DFT results

ordered ZnS₀.₅Te₀.₅ in P3m1, trigonal, P = 2 GPa
functional: WC
remark: doubtful: the gap is so narrow that the bands may be inverted
m_e*: 0.13 m_e

Cs3RbF4 in Pm-3m
functional: DFT-PBEsol
V/N: 25.5 Å3/atom